At the r²SCAN+D3(BJ) level, CuAu-ordered copper aluminum selenide shows a conventional cell volume (4 atoms) of 84.35 Å³ and a volume per atom of 21.09 Å³.
According to PET-OMAD-S (machine-learned potential), Ga2AlBP4 (P3m1, No. 156) has a unit cell volume (Z = 1) of 143.6 Å³.
According to vdW-DF2, NaAgC2 (P4/mmm, No. 123) has a unit cell volume (4 atoms) of 77.92 Å³ and a volume per atom of 19.48 Å³.
According to PET-OMat-S (machine-learned potential), BeAg2GeS4 (I-4, No. 82) has a volume of the unit cell of 322.4 Å³ and a number of atoms in the cell of 16.
According to PBE, LaPdBiSb (P4/nmm) has a cell volume V (8 atoms) of 216.5 Å³.
According to r²SCAN+rVV10, Ag5SbPON (P1, No. 1) has a volume of the unit cell of 1223 Å³ and a number of atoms in the cell of 72.
According to r2SCAN, Hf9Ta7N24 (C2, No. 5) has a unit cell volume (80 atoms) of 977.6 Å³ and a volume per atom of 12.22 Å³.
At the PBE level, DyFe6Ni6B6 (C2/m, No. 12) shows a unit cell volume of 383.0 Å³ and a number of formula units Z of 2.
At the r²SCAN+U+rVV10 level, Mn2RhO6 (P-31m, No. 162) shows a cell volume V (9 atoms) of 96.57 Å³.
According to rev-vdW-DF2, CaHfLi2Sn4 (P4/mmm) has a volume of the conventional unit cell of 188.1 Å³ and a number of formula units Z of 1.
At the PBEsol level, BaAg (Pnma, No. 62) shows a unit cell volume of 271.6 Å³ and a number of formula units Z of 4.
At the r2SCAN level, Ta2HfMoP4 (Pmm2, No. 25) shows a unit cell volume of 127.7 Å³ and a number of atoms in the cell of 8.
At the LDA level, LaGaSe2 (P21) shows a conventional cell volume of 187.0 Å³ and a number of formula units Z of 2.
At the revTPSS level, Bi2CdS4 (C2/m, No. 12) shows a unit cell volume of 690.2 Å³, a number of atoms in the cell of 28 and a volume per atom of 24.65 Å³.
At the PBEsol level, Na5LiF6 (C2/m, No. 12) shows a cell volume V of 282.1 Å³, a number of formula units Z of 2 and a volume per atom of 11.75 Å³.
At the HSE06 level, SrMgSi (Pnma, No. 62) shows a volume of the conventional unit cell (12 atoms) of 303.6 Å³ and a volume per atom of 25.30 Å³.